DFT results

[DFT-r2SCAN] Ca2GaAl (space group Cmcm): elastic constant C44 = 40.7 GPa, elastic constant C55 = 19.5 GPa, elastic constant C66 = 30.3 GPa